Simulation summary

At the DFT-HSE06 level, CdPb$_{3}$Sn$_{2}$Se$_{4}$Te$_{2}$ (space group C2) (remark: doubtful) shows an effective mass of electrons of 0.20 m0.
According to SG4, NiSe$_{6}$Br$_{2}$ (space group P$\bar{1}$) (remark: doubtful) has an effective mass of electrons of 0.90 m0.
According to DFT-r2SCAN, monoclinic Gd$_{2}$O$_{3}$ has an effective mass of electrons of 1.50 m0.
At the vdW-DF3-opt1 level, MgTiBr$_{6}$ (space group R$\bar{3}$) shows an effective mass of electrons of 2.02 m0.
At the r²SCAN+U level, Ba$_{2}$ZrWO$_{6}$ (space group I4/mmm) shows an effective mass of electrons of 0.58 m0.
According to DFT-r2SCAN, Cu$_{11}$Mg$_{4}$O$_{15}$ (space group Pm) has an effective mass of electrons of 12.00 m0.
At the TM level, O1-NiO2 (space group P-3m1) (+3.38% shear strain between [11-20] and [1-100]) (remark: doubtful) shows an effective mass of electrons of 0.84 m0.
According to DFT-r2SCAN, FeP$_{4}$ (space group C2/c) has an effective mass of electrons of 1.10 m0.
At the PBEsol+U level, Be$_{2}$PbZnTe$_{4}$ (space group P3m1) (remark: doubtful: the gap is so narrow that the bands may be inverted) shows an effective mass of electrons of 0.49 m0.
At the r²SCAN+rVV10 level, Na$_{2}$LiInSb$_{2}$ (space group Ibam) shows an effective mass of electrons of 0.40 m0.
According to r²SCAN+rVV10, Sn$_{2}$OBr$_{2}$ (space group C2/m) has an effective mass of electrons of 0.42 m0.
At the SCAN level, Y2CS (space group R3m) shows an effective mass of electrons of 0.29 m0.
According to r²SCAN+rVV10, C$_{26}$H$_{46}$O$_{4}$ (space group P$\bar{1}$) has an effective mass of electrons of 3.50 m0.
According to mBJ, ZnCN$_{2}$ (space group R$\bar{3}$m) has an effective mass of electrons of 0.77 m0.
At the DFT-HSE06 level, PbCd3SeTe3 (space group Pmm2) (+1% biaxial strain in the (001) plane, other dimensions held) (remark: doubtful) shows an effective mass of electrons of 0.27 m0.
At the DFT-r2SCAN level, Cm$_{3}$Re$_{2}$O$_{10}$ (space group C2/m) shows an effective mass of electrons of 4.00 m0.
According to r²SCAN+D3(BJ), ZnSiGeO$_{5}$ (space group C2/c) has an effective mass of electrons of 0.36 m0.
According to DFT-r2SCAN, RbHfTiN$_{3}$ (space group Cmcm) has an effective mass of electrons of 0.35 m0.
According to DFT-r2SCAN, AgZnSO4F (space group C2/c) has an effective mass of electrons of 0.45 m0.
According to DFT (LDA), Be$_{2}$Ge$_{2}$PAs$_{3}$ (space group C2) has an effective mass of electrons of 0.32 m0.
At the DFT-HSE06 level, Au2ZnGeS4 (space group Pmn21) shows an effective mass of electrons of 0.39 m0.
According to r²SCAN+rVV10, Hf$_{2}$ZrSe$_{6}$ (space group C2/m) has an effective mass of electrons of 0.44 m0.
According to DFT-PBEsol, CsKAl$_{2}$Te$_{4}$ (space group C2) has an effective mass of electrons of 0.80 m0.
According to DFT-r2SCAN, BiNbO4 (space group Pnna) has an effective mass of electrons of 1.50 m0.